[r2SCAN+rVV10] Na3ThTi2Te6 in C2/m: electron density of states mass = 5.3 m_e, effective density of conduction states at 300 K = 3e+20 per cm³, distance to the next conduction band of its spin = 0.12 eV, distance to the conduction bottom of the other spin = 0.27 eV, hole mass = 1.3 m_e, hole density of states mass = 1.8 m_e
[r2SCAN+U] Mo2FeBaO8 in C2/m: electron mass (along a) = 1.3 m_e, electron mass (along b) = 1.7 m_e, electron mass (along c) = 12 m_e
[HSE06+BSE] monoclinic Y2O3 in C2/m, +0.75% uniaxial strain along [100]: binding energy of the lowest direct exciton = 0.610 eV, refractive index at 589 nm with excitons = 2.075; vs measured: unstrained Y2O3 (B-type, C2/m): refractive index = 1.97 (at 589 nm, only one index listed)
[HSE06] ReTlO2F4 in P-421m: calculated least direct gap = 3.89 eV, calculated band gap with spin-orbit coupling = 3.70 eV, calculated least direct gap with spin-orbit coupling = 3.73 eV
[r2SCAN+rVV10] Bi9La2Ca in P4/mmm: mean Bader charge (Ca) = 1.38 e, mean Bader charge (La) = 1.44 e, mean Bader charge (Bi) = -0.47 e
[MACE-MPA-0 (machine-learned potential)] Fe2Mn2Pd3 in R3m (remark: not the ground state): elastic constant C44 = 46.88 GPa, Poisson's ratio (Hill average) = 0.316, longitudinal speed of sound in a polycrystal = 4.356 km/s, transverse speed of sound in a polycrystal = 2.259 km/s, elastic Debye temperature = 312.0 K
[r2SCAN] Al8Ge in I4/mmm: width of hyperbolic range = 0.00 eV, mean interband ε2 from 800 to 2500 nm = 79
[r2SCAN+rVV10] Li2O-doped SiO2 glass (17 mol% Li2O) (remark: a learned potential made the glass): harmonic heat capacity (500 K) = 1.09 J/(g K), harmonic heat capacity (600 K) = 1.16 J/(g K)
[r2SCAN] USr3O6 in P21/c: formation energy = -3.35 eV per atom; vs measured: USr3O6 (P21): formation enthalpy = -3263.1 kJ/mol (298 K, from dissolution in 6.00 M HNO3, solution calorimetry)
[PBEsol] Li in Fm-3m: density = 0.575 g/cm³, mean distance to the nearest neighbour = 3.049 Å, lattice constant a = 4.312 Å, shortest distance from Li to another atom = 3.049 Å; vs measured: density = 0.5445 g/cm³ (ccp, 78 K), a = 4.388 Å (γ, fcc, cold worked, below -201 C)
[r2SCAN with HSE06 band edges] GaIn3P4 in P-43m, O on the P site (OP), in the growth that favours it most: formation energy with Fermi level at valence band top (charge +1) = 0.84 eV, formation energy with Fermi level at valence band top (charge 0) = 2.04 eV, formation energy with Fermi level at valence band top (charge -1) = 3.30 eV, formation energy with Fermi level at valence band top (charge -2) = 5.54 eV
[r2SCAN] Al2Ag4Sc3 in C2/m: mean Bader charge (Sc) = 1.53 e, mean Bader charge (Ag) = -1.43 e, mean Bader charge (Al) = 0.56 e